Calculated properties

r2SCAN meta-GGA run on La2Ir2Al3 (space group C2/m) finished: states at the Fermi level per eV per atom of its element (La 5d) = 0.64, states at the Fermi level per eV per atom of its element (La 4f) = 0.079, states at the Fermi level per eV per atom of its element (Ir 5d) = 0.30, states at the Fermi level per eV per atom of its element (Al 3p) = 0.33
r2SCAN meta-GGA run on Sr2Cu15Zn2 (space group #166) finished: states at the Fermi level per eV per atom of its element (Sr 4d) = 0.43, states at the Fermi level per eV per atom of its element (Cu 3d) = 0.092, states at the Fermi level per eV per atom of its element (Zn 3d) = 0.006
r²SCAN+rVV10 run on ordered Y2SbTe0.5Se0.5 (space group #10) finished: states at the Fermi level per eV per atom of its element (Y 4d) = 0.62, states at the Fermi level per eV per atom of its element (Sb 5s) = 0.004, states at the Fermi level per eV per atom of its element (Sb 5p) = 0.093, states at the Fermi level per eV per atom of its element (Te 5s) = 0.005, states at the Fermi level per eV per atom of its element (Te 5p) = 0.078, states at the Fermi level per eV per atom of its element (Se 4p) = 0.065
r2SCAN meta-GGA run on RhPdCuAl (space group #216) finished: states at the Fermi level per eV per atom of its element (Rh 4d) = 0.29, states at the Fermi level per eV per atom of its element (Pd 4d) = 0.081, states at the Fermi level per eV per atom of its element (Cu 3d) = 0.15, states at the Fermi level per eV per atom of its element (Al 3p) = 0.15
r2SCAN meta-GGA run on Nb4AuIn (space group #65) finished: states at the Fermi level per eV per atom of its element (Nb 4d) = 0.66, states at the Fermi level per eV per atom of its element (Au 5d) = 0.12, states at the Fermi level per eV per atom of its element (In 5s) = 0.038, states at the Fermi level per eV per atom of its element (In 5p) = 0.31
r2SCAN meta-GGA run on Sc4InSe6 (space group #63) finished: states at the Fermi level per eV per atom of its element (Sc 3d) = 0.63, states at the Fermi level per eV per atom of its element (In 5s) = 0.041, states at the Fermi level per eV per atom of its element (In 5p) = 0.069, states at the Fermi level per eV per atom of its element (Se 4p) = 0.048
r2SCAN meta-GGA run on CeAg2UO2Se2 (space group #99) finished: states at the Fermi level per eV per atom of its element (Ag 4d) = 0.007, states at the Fermi level per eV per atom of its element (Ce 5d) = 0.13, states at the Fermi level per eV per atom of its element (Ce 4f) = 0.64, states at the Fermi level per eV per atom of its element (U 6d) = 0.079, states at the Fermi level per eV per atom of its element (U 5f) = 0.46, states at the Fermi level per eV per atom of its element (O 2p) = 0.018
r2SCAN meta-GGA run on PtAg2Zn5 (space group I4/mmm) finished: states at the Fermi level per eV per atom of its element (Pt 5d) = 0.20, states at the Fermi level per eV per atom of its element (Ag 4d) = 0.035, states at the Fermi level per eV per atom of its element (Zn 3d) = 0.006
r2SCAN meta-GGA run on Ba3Bi2RuO9 (space group #165) finished: states at the Fermi level per eV per atom of its element (Ba 5d) = 0.007, states at the Fermi level per eV per atom of its element (Bi 6s) = 0.20, states at the Fermi level per eV per atom of its element (Bi 6p) = 0.060, states at the Fermi level per eV per atom of its element (Ru 4d) = 0.19, states at the Fermi level per eV per atom of its element (O 2p) = 0.13
r2SCAN meta-GGA run on NiAuSe2 (space group #166) finished: states at the Fermi level per eV per atom of its element (Ni 3d) = 0.28, states at the Fermi level per eV per atom of its element (Au 5d) = 0.070, states at the Fermi level per eV per atom of its element (Se 4p) = 0.35
r2SCAN meta-GGA run on Hf4RuZn3 (space group #123) finished: states at the Fermi level per eV per atom of its element (Hf 5d) = 0.40, states at the Fermi level per eV per atom of its element (Ru 4d) = 0.19, states at the Fermi level per eV per atom of its element (Zn 3d) = 0.008
r2SCAN meta-GGA run on RhAuZn2 (space group #123) finished: states at the Fermi level per eV per atom of its element (Rh 4d) = 0.62, states at the Fermi level per eV per atom of its element (Au 5d) = 0.049, states at the Fermi level per eV per atom of its element (Zn 3d) = 0.008